| Formula | Space group | System | Method | Remark | Result | experiment |
|---|---|---|---|---|---|---|
| Fe6Pd5Pt | Immm | - | DFT (r2SCAN) | - | states at the Fermi level 0.61 per eV per atom | - |
| La2Ag2O2SeS | P4mm | electrons | r2SCAN + SOC | - | Seebeck coefficient at 900 K (doping 1e+18 per cm³) -509 μV/K; Seebeck coefficient at 900 K (doping 1e+19 per cm³) -314 μV/K; Seebeck coefficient at 900 K (doping 1e+20 per cm³) -139 μV/K | - |
| monoclinic HfO2 | P21/c | Lu on Hf's site next to Mg on Hf's site | PBE0 | the host may rearrange around Lu_Hf–Mg_Hf(0); the host may rearrange around Mg_Hf(+1) | binding energy (positive if they attract) (Lu_Hf(-1) + Mg_Hf(+1) → Lu_Hf–Mg_Hf(0)) 0.71 eV | - |
| V3W | P4/mmm | - | DFT (r2SCAN) | - | wavelength (dip in reflectance) 420 nm; reflectance (dip in reflectance) 50 % | - |
| HfIr7 | Fm-3m | - | DFT (r2SCAN) | - | states at the Fermi level 0.60 per eV per atom | - |
| AgTaF6 | R-3m | - | SevenNet-l3i5 (machine-learned potential) | without LO-TO splitting | highest zone-center phonon 660 cm⁻¹ | - |
| monoclinic ZrO2 | P21/c | - | r2SCANh, of the electrons alone, at long wavelengths | - | birefringence 0.088; refractive index 2.148 | size of the birefringence 0.07 (baddeleyite, greatest minus least index), refractive index 2.2 (baddeleyite, at 589 nm) |
| amorphous Sb33As29S38 | - | - | r2SCAN+rVV10 | a learned potential made the glass; this method failed its lab check; its conductivities tend to be low | Allen-Feldman thermal conductivity at 300 K 0.163 W/(m K); thermal diffusivity at 300 K 0.116 mm²/s | - |
| BaSnO3 | R-3m | - | DFT (r2SCAN) | - | distance to the next valence band 0.01 eV | - |
| LiBaScP2 | I-4m2 | - | DFT (r2SCAN) | - | electron effective mass 0.46 electron masses | - |
| La5Rh2Pd2 | Cmce | - | DFT (r2SCAN) | - | field gradient Vzz (Rh) -5.89 ×10²¹ V/m²; field gradient's asymmetry (Rh) 0.36; field gradient Vzz (Pd) -4.52 ×10²¹ V/m²; field gradient's asymmetry (Pd) 0.08; quadrupole coupling size (Pd) 72.1 MHz; highest NQR line (Pd) 21.6 MHz | - |
| AlTe | R-3m | +1.5% biaxial (0001) strain at constant perpendicular cell length | HSE06+D3(BJ) | - | computed smallest direct gap 1.892 eV | - |